Task: estimate the r2SCAN + spin-orbit coupling result for p-type transport in Hf1 Mg3 N6 Ti2 (C2/m) (remark: The undoped crystal's own electrons and holes change the coefficient by 10 μV/K or more up to 10¹⁹ per cm³ at 900 K, and the second set's often at heavier doping and lower temperature too. Those values hang on the gap, and on giving electrons and holes the same relaxation time. r2SCAN usually makes a gap too narrow. HSE06 gives these bands a gap of 1.49 eV).
Answer: Seebeck coefficient S at T = 900 K and doping concentration 1e+18 cm⁻³ 248 uV/K, Seebeck coefficient S at T = 900 K and doping concentration 1e+19 cm⁻³ 494 uV/K, Seebeck coefficient S at T = 900 K and doping concentration 1e+20 cm⁻³ 315 uV/K and Seebeck coefficient S at T = 900 K and doping concentration 1e+21 cm⁻³ 156 uV/K

Task: estimate the HSE06 + spin-orbit coupling result for p-type transport in Ge1 Mg2 S4 (Pnma).
Answer: Seebeck coefficient S at T = 900 K and doping concentration 1e+18 cm⁻³ 777 uV/K, Seebeck coefficient S at T = 900 K and doping concentration 1e+19 cm⁻³ 578 uV/K, Seebeck coefficient S at T = 900 K and doping concentration 1e+20 cm⁻³ 381 uV/K and Seebeck coefficient S at T = 900 K and doping concentration 1e+21 cm⁻³ 192 uV/K

Task: estimate the r2SCAN + spin-orbit coupling result for p-type transport in Ni3 Sb4 Zr3 (I-43d) (remark: The undoped crystal's own electrons and holes change the coefficient by 10 μV/K or more up to 10¹⁹ per cm³ at 600 K and up to 10²⁰ at 900 K, and the second set's often at heavier doping and lower temperature too. Those values, of which some even have their sign reversed, hang on the gap, and on giving electrons and holes the same relaxation time. HSE06 gives these bands a gap of 0.55 eV).
Answer: Seebeck coefficient S at T = 900 K and doping concentration 1e+18 cm⁻³ -156 uV/K, Seebeck coefficient S at T = 900 K and doping concentration 1e+19 cm⁻³ -81 uV/K, Seebeck coefficient S at T = 900 K and doping concentration 1e+20 cm⁻³ 307 uV/K and Seebeck coefficient S at T = 900 K and doping concentration 1e+21 cm⁻³ 189 uV/K

Q: What does HSE06 + spin-orbit coupling give for negative charge carriers (e⁻) in Hf2 N4 Sr1 Zn1 (Cmcm)?
A: The Seebeck coefficient S at T = 900 K and doping concentration 1e+18 cm⁻³ is -574 uV/K, the Seebeck coefficient S at T = 900 K and doping concentration 1e+19 cm⁻³ is -377 uV/K and the Seebeck coefficient S at T = 900 K and doping concentration 1e+20 cm⁻³ is -190 uV/K.

Task: estimate the HSE06 + spin-orbit coupling result for electrons in Cd2GeSiAs4 (I-4).
Answer: Seebeck coefficient S at T = 900 K and doping concentration 1e+18 cm⁻³ -338 uV/K, Seebeck coefficient S at T = 900 K and doping concentration 1e+19 cm⁻³ -181 uV/K and Seebeck coefficient S at T = 900 K and doping concentration 1e+20 cm⁻³ -128 uV/K

Q: What does r2SCAN + spin-orbit coupling give for holes in spinel CdAl2S4 (Fd-3m)?
A: The Seebeck coefficient S at T = 900 K and doping concentration 1e+18 cm⁻³ is 791 uV/K, the Seebeck coefficient S at T = 900 K and doping concentration 1e+19 cm⁻³ is 592 uV/K, the Seebeck coefficient S at T = 900 K and doping concentration 1e+20 cm⁻³ is 394 uV/K and the Seebeck coefficient S at T = 900 K and doping concentration 1e+21 cm⁻³ is 197 uV/K.

Task: estimate the r2SCAN + spin-orbit coupling result for negative charge carriers (e⁻) in Ag2 Ge1 Hg1 S1 Se3 (Cm) (remark: The undoped crystal's own electrons and holes change the coefficient by 10 μV/K or more up to 10¹⁸ per cm³ at 600 K and up to 10¹⁹ at 900 K, and the second set's often at heavier doping and lower temperature too. Those values hang on the gap, and on giving electrons and holes the same relaxation time. r2SCAN usually makes a gap too narrow. HSE06 gives these bands a gap of 0.82 eV).
Answer: Seebeck coefficient S at T = 900 K and doping concentration 1e+18 cm⁻³ -146 uV/K, Seebeck coefficient S at T = 900 K and doping concentration 1e+19 cm⁻³ -167 uV/K and Seebeck coefficient S at T = 900 K and doping concentration 1e+20 cm⁻³ -96 uV/K

Task: estimate the r2SCAN + spin-orbit coupling result for electrons in SiTe2 (I-42d) (remark: The undoped crystal's own electrons and holes change the coefficient by 10 μV/K or more up to 10¹⁸ per cm³ at 900 K, and the second set's often at heavier doping and lower temperature too. Those values hang on the gap, and on giving electrons and holes the same relaxation time. r2SCAN usually makes a gap too narrow. HSE06 gives these bands a gap of 1.35 eV).
Answer: Seebeck coefficient S at T = 900 K and doping concentration 1e+18 cm⁻³ -594 uV/K, Seebeck coefficient S at T = 900 K and doping concentration 1e+19 cm⁻³ -416 uV/K, Seebeck coefficient S at T = 900 K and doping concentration 1e+20 cm⁻³ -226 uV/K and Seebeck coefficient S at T = 900 K and doping concentration 1e+21 cm⁻³ -80 uV/K

Q: What does HSE06 + spin-orbit coupling give for holes in rock-salt ZnO (Fm-3m)?
A: The Seebeck coefficient S at T = 900 K and doping concentration 1e+18 cm⁻³ is 901 uV/K, the Seebeck coefficient S at T = 900 K and doping concentration 1e+19 cm⁻³ is 703 uV/K, the Seebeck coefficient S at T = 900 K and doping concentration 1e+20 cm⁻³ is 504 uV/K and the Seebeck coefficient S at T = 900 K and doping concentration 1e+21 cm⁻³ is 306 uV/K.

Q: What does HSE06 + spin-orbit coupling give for p-type transport in Ge3 Ru2 (P-4c2)?
A: The Seebeck coefficient S at T = 900 K and doping concentration 1e+18 cm⁻³ is 372 uV/K, the Seebeck coefficient S at T = 900 K and doping concentration 1e+19 cm⁻³ is 281 uV/K and the Seebeck coefficient S at T = 900 K and doping concentration 1e+20 cm⁻³ is 115 uV/K.

Q: What does HSE06 + spin-orbit coupling give for negative charge carriers (e⁻) in Ga2 Mg2 Se5 (P-3m1)?
A: The Seebeck coefficient S at T = 900 K and doping concentration 1e+18 cm⁻³ is -411 uV/K, the Seebeck coefficient S at T = 900 K and doping concentration 1e+19 cm⁻³ is -222 uV/K and the Seebeck coefficient S at T = 900 K and doping concentration 1e+20 cm⁻³ is -82 uV/K.

Task: estimate the HSE06 + spin-orbit coupling result for negative charge carriers (e⁻) in As1 Ge2 P3 Zn2 (C2).
Answer: Seebeck coefficient S at T = 900 K and doping concentration 1e+18 cm⁻³ -703 uV/K, Seebeck coefficient S at T = 900 K and doping concentration 1e+19 cm⁻³ -505 uV/K, Seebeck coefficient S at T = 900 K and doping concentration 1e+20 cm⁻³ -312 uV/K and Seebeck coefficient S at T = 900 K and doping concentration 1e+21 cm⁻³ -143 uV/K

Task: estimate the HSE06 + spin-orbit coupling result for negative charge carriers (e⁻) in tetragonal double perovskite strontium zinc tungstate.
Answer: Seebeck coefficient S at T = 900 K and doping concentration 1e+18 cm⁻³ -825 uV/K, Seebeck coefficient S at T = 900 K and doping concentration 1e+19 cm⁻³ -627 uV/K, Seebeck coefficient S at T = 900 K and doping concentration 1e+20 cm⁻³ -428 uV/K and Seebeck coefficient S at T = 900 K and doping concentration 1e+21 cm⁻³ -232 uV/K

Q: What does r2SCAN + spin-orbit coupling give for p-type transport in Cu2 Ge1 Mg1 Se4 (I-42m) (remark: The undoped crystal's own electrons and holes change the coefficient by 10 μV/K or more up to 10¹⁸ per cm³ at 600 K and up to 10¹⁹ at 900 K, and the second set's often at heavier doping and lower temperature too. Those values, of which some even have their sign reversed, hang on the gap, and on giving electrons and holes the same relaxation time. r2SCAN usually makes a gap too narrow. HSE06 gives these bands a gap of 1.15 eV)?
A: The Seebeck coefficient S at T = 900 K and doping concentration 1e+18 cm⁻³ is -112 uV/K, the Seebeck coefficient S at T = 900 K and doping concentration 1e+19 cm⁻³ is 272 uV/K, the Seebeck coefficient S at T = 900 K and doping concentration 1e+20 cm⁻³ is 342 uV/K and the Seebeck coefficient S at T = 900 K and doping concentration 1e+21 cm⁻³ is 172 uV/K.

Q: What does hybrid DFT (HSE06) give for p-type transport in thulium aluminum borate (R32) (remark: The holes are so heavy that they may hop rather than move in bands, which the calculation assumes)?
A: The Seebeck coefficient S at T = 900 K and doping concentration 1e+18 cm⁻³ is 974 uV/K, the Seebeck coefficient S at T = 900 K and doping concentration 1e+19 cm⁻³ is 776 uV/K, the Seebeck coefficient S at T = 900 K and doping concentration 1e+20 cm⁻³ is 578 uV/K and the Seebeck coefficient S at T = 900 K and doping concentration 1e+21 cm⁻³ is 379 uV/K.

Q: What does r2SCAN + spin-orbit coupling give for p-type transport in Na1 O3 Rb1 Ti1 (C2/c)?
A: The Seebeck coefficient S at T = 900 K and doping concentration 1e+18 cm⁻³ is 883 uV/K, the Seebeck coefficient S at T = 900 K and doping concentration 1e+19 cm⁻³ is 685 uV/K, the Seebeck coefficient S at T = 900 K and doping concentration 1e+20 cm⁻³ is 487 uV/K and the Seebeck coefficient S at T = 900 K and doping concentration 1e+21 cm⁻³ is 290 uV/K.